DFT-LDA run on orthorhombic Zn2Ni2PtCoTi2 (space group C222, No. 21) finished: volume of the conventional unit cell (16 atoms) = 197.0 Å³, volume per atom = 12.31 Å³
LAK run on rhombohedral ordered Hf0.5Ti0.5O2 (space group R-3m, No. 166) finished: cell volume V (hexagonal axes, 18 atoms) = 183.1 Å³
HSE06+D3 run on triclinic ordered Zr0.5Ti0.5S2 (space group P-1, No. 2) finished: volume of the conventional unit cell = 128.0 Å³, number of atoms in the cell = 6
GGA-PBEsol run on PbGa2O4 (space group Ama2) finished: cell volume V = 421.4 Å³, number of atoms in the cell = 28, volume per atom = 15.05 Å³
MS-PBEl run on triclinic AlPS2Se2 (space group P1, No. 1) finished: unit cell volume (6 atoms) = 158.2 Å³, volume per atom = 26.37 Å³
HSE run on orthorhombic CsAsS3 (space group Immm, No. 71) finished: unit cell volume (Z = 4) = 687.1 Å³
r²SCAN run on PdPtS2 (space group Pmmm) finished: volume of the unit cell (Z = 1) = 75.12 Å³, volume per atom = 18.78 Å³
r²SCAN run on ZrNiSi2 (space group P4/nmm) finished: cell volume = 121.4 Å³, number of atoms in the cell = 8
r²SCAN run on cubic elpasolite LaLiCs2Br6 finished: unit cell volume = 1451 Å³, number of formula units Z = 4
r²SCAN run on silver subfluoride (Ag2F) (space group P-3m1) finished: unit cell volume (3 atoms) = 44.46 Å³
PBE+U run on triclinic Mo2CrSr4O12 (space group P1, No. 1) finished: unit-cell volume (Z = 1) = 260.7 Å³
r2SCAN+rVV10 run on triclinic Ge13Sb13Te32 (space group P1, No. 1) finished: unit-cell volume = 1803 Å³, number of formula units Z = 1
r²SCAN run on tetragonal PdRhNdP2 (space group P4/nmm, No. 129) finished: volume of the unit cell = 170.0 Å³, number of atoms in the cell = 10
rSCAN run on RuSi2 (space group Fm-3m) finished: cell volume V = 179.0 Å³, number of atoms in the cell = 12
HSE run on tetragonal PtNiSi4 (space group P4/mmm, No. 123) finished: volume of the conventional unit cell (Z = 1) = 86.53 Å³, volume per atom = 14.42 Å³
r²SCAN run on SrCl4 (space group P-1) finished: unit cell volume = 295.7 Å³, number of atoms in the cell = 10